Ca2Hf7O16 (space group R-3, No. 148) was studied in DFT (r2SCAN), where its self-trapped electron level depth equals 2.28 eV, its electron self-trapping energy equals 1.07 eV and its energy level below the CBM of an electron self-trapped on Hf equals 2.28 eV.